Ti3Nb3Al2 in Pmmm was studied in r2SCAN, where its energy above hull equals 30 meV/atom, its cohesive energy equals 5.33 eV/atom, its states at Fermi level equals 0.78 per eV per atom, its unenhanced Sommerfeld coefficient equals 14.72 mJ/(mol K²) and its density equals 5.84 g/cm³. Within r2SCAN, tin monophosphide (SnP) in P4/mmm, tetragonal is found to have an energy above hull of 58 meV/atom, a cohesive energy of 3.32 eV/atom, a states at Fermi level of 0.24 per eV per atom, an unenhanced Sommerfeld coefficient of 1.16 mJ/(mol K²), a density of 5.40 g/cm³ and a formation energy with spin-orbit coupling of 0.010 eV/atom. Experiment gives SnP (hexagonal) a density of 4.98 g/cm³ (298 K). CuFe3 in P63/mmc, hexagonal was studied in PBEsol+DMFT, where its electronic heat capacity coefficient γ equals 153.00 mJ/(mol K²). La2Pd2GeAs in P-6m2 was studied in r2SCAN, where its energy above hull equals 23 meV/atom, its cohesive energy equals 5.00 eV/atom, its states at Fermi level equals 0.52 per eV per atom, its unenhanced Sommerfeld coefficient equals 7.32 mJ/(mol K²) and its density equals 7.74 g/cm³. Within r2SCAN, SrCaSi in Pnma is found to have an isochoric heat capacity (50 K) of 24.6 J/(mol K), an isochoric heat capacity (100 K) of 50.4 J/(mol K), an isochoric heat capacity (200 K) of 66.9 J/(mol K), an isochoric heat capacity (298 K) of 71.1 J/(mol K), an isochoric heat capacity (600 K) of 73.8 J/(mol K) and an isochoric heat capacity (1000 K) of 74.4 J/(mol K). Au2Ni2Pd5 in P-1, triclinic was studied in r2SCAN, where its energy above hull equals 51 meV/atom, its cohesive energy equals 4.08 eV/atom, its states at Fermi level equals 0.65 per eV per atom, its unenhanced Sommerfeld coefficient equals 13.77 mJ/(mol K²), its density equals 13.04 g/cm³ and its formation energy with spin-orbit coupling equals -0.014 eV/atom. Within r2SCAN, MoNb2Ti in F-43m, cubic is found to have a mean linear thermal expansion coefficient at 300 K of 8.004 10⁻⁶/K, a mean Grüneisen parameter at 300 K of 1.774, a heat capacity at constant pressure at 300 K of 100.00 J/(mol K) and an entropy at 298.15 K of 140.20 J/(mol K). Within r2SCAN, Y2Ni4Ge3Sb in P-4m2 is found to have an energy above hull of 76 meV/atom, a cohesive energy of 4.75 eV/atom, a states at Fermi level of 0.49 per eV per atom, an unenhanced Sommerfeld coefficient of 11.6 mJ/(mol K²), a density of 7.51 g/cm³ and a formation energy with spin-orbit coupling of -0.644 eV/atom. Within r2SCAN+rVV10, LaSe2Y in P4/mmm, tetragonal is found to have an energy above hull of 50 meV/atom, a cohesive energy of 5.61 eV/atom, a states at Fermi level of 0.58 per eV per atom, an unenhanced Sommerfeld coefficient of 5.44 mJ/(mol K²) and a density of 6.16 g/cm³. WMoRh2 in P4/mmm was studied in PBEsol, where its lowest optical phonon at the zone centre (negative if imaginary) equals 127.3 cm⁻¹, its mean linear thermal expansion coefficient at 300 K equals 6.758 10⁻⁶/K, its thermal expansion coefficient across the c axis at 300 K equals 5.838 10⁻⁶/K, its thermal expansion coefficient along the c axis at 300 K equals 8.597 10⁻⁶/K, its mean Grüneisen parameter at 300 K equals 2.274 and its heat capacity at constant pressure at 300 K equals 97.08 J/(mol K). Bi3F10Tl in Fm-3m, cubic was studied in r2SCAN, where its vibrational entropy (50 K) equals 66 J/(mol K), its vibrational entropy (100 K) equals 174 J/(mol K), its vibrational entropy (200 K) equals 350 J/(mol K), its vibrational entropy (298 K) equals 473 J/(mol K), its vibrational entropy (600 K) equals 707 J/(mol K) and its vibrational entropy (1000 K) equals 883 J/(mol K). La2YMgCo in P4/mmm was studied in r2SCAN, where its energy above hull equals 81 meV/atom, its cohesive energy equals 3.71 eV/atom, its states at Fermi level equals 1.40 per eV per atom, its unenhanced Sommerfeld coefficient equals 16.45 mJ/(mol K²) and its density equals 4.95 g/cm³. Within r2SCAN, Ni3In with Sb on 1 of 6 In sites is found to have a volume change on forming from the elements of -14.0 %, a heat of formation of -0.0692 eV/atom and an energy above competing phases of 0.045 eV/atom. AuNiSn2Sr in P4/nmm, tetragonal was studied in r2SCAN, where its energy above hull equals 58 meV/atom, its cohesive energy equals 3.79 eV/atom, its states at Fermi level equals 0.42 per eV per atom, its unenhanced Sommerfeld coefficient equals 4.90 mJ/(mol K²), its density equals 8.57 g/cm³ and its formation energy with spin-orbit coupling equals -0.517 eV/atom. Within r2SCAN+U, Sr2MnRhO6 in I4/m is found to have an energy above hull of 48 meV/atom, a states at Fermi level of 0.38 per eV per atom, an unenhanced Sommerfeld coefficient of 9.0 mJ/(mol K²) and a density of 6.15 g/cm³. Er2Ge2Mg in P4/mbm, tetragonal was studied in r2SCAN, where its energy above hull equals 0.0 meV/atom, its states at Fermi level equals 0.25 per eV per atom, its unenhanced Sommerfeld coefficient equals 2.90 mJ/(mol K²) and its density equals 7.76 g/cm³.